Simulation summary

[r2SCAN meta-GGA] PdCu2GeS4 in I-42m, #121: reflectance (450 nm) = 21 %, reflectance (550 nm) = 21 %, reflectance (633 nm) = 16 %, reflectance (650 nm) = 14 %
[r2SCAN meta-GGA] CuY3GeSe7 in P63, #173: mean electron effective mass = 0.52 m_e